Simulation summary

Compound & Symmetry & Theory & Remark & Net magnetic moment [μB/formula unit] \\
\hline
Fe1 Pd3 & No. 194 & LDA & - & 4.15 \\
Ni3 Rh1 Si4 & No. 6 & r2SCAN & - & 0.00 \\
Bi2Sc2Hf3S12 & P1 & r²SCAN+rVV10 & - & 0.00 \\
CoBe2B2 & Immm & r2SCAN & - & 0.00 \\
CaAgI3 & P-3m1 & r²SCAN+rVV10 & - & 0.00 \\
Cu1 Hf2 N1 & No. 63 & r2SCAN & - & 0.00 \\
Cu1 Ni1 & No. 187 & LDA (VWN) & doubtful & 0.00 \\
K3NaBe2F8 & P-3m1 & r2SCAN & - & 0.00 \\
P1 Ru1 Y1 & No. 129 & PBEsol & - & 0.00 \\
cesium hexachloroselenate (Cs$_2$SeCl$_6$) & No. 225 & PBE & - & 0.00 \\
Au2SnBi & P-6m2 & r2SCAN & - & 0.00 \\
Cd1 Co2 F6 & No. 162 & HSEsol & other calculations of this phase find no net moment & 6.00 \\
CsBC2N4 & I-42d & r²SCAN+rVV10 & - & 0.00 \\
Mg3 O5 Se1 & No. 2 & r²SCAN+rVV10 & - & 0.00 \\
Br1 Ir1 Te1 & No. 31 & r²SCAN+rVV10 & - & 0.00 \\
Ga1 Li3 P2 & No. 115 & r²SCAN+rVV10 & - & 0.00 \\
LiInMo2O8 & C2/c & r²SCANh & - & 0.00 \\
H1 Te4 V5 & No. 87 & PBEsol & - & 0.00 \\
Cs1 F4 Fe1 & No. 123 & r2SCAN & - & 0.00 \\
NpRh2Ge2 & I4/mmm & r2SCAN & - & 4.33 \\
Al4 Bi1 Sb3 & No. 121 & r2SCAN & - & 0.00 \\
Ba2 Bi1 In1 Se5 & No. 36 & r²SCAN+rVV10 & - & 0.00 \\
S8 Sn1 Ta2 V1 & No. 25 & r²SCAN+rVV10 & doubtful; another spin order may be lower & 1.97 \\
Cd2 O1 S1 & No. 122 & r²SCAN+U & - & 0.00 \\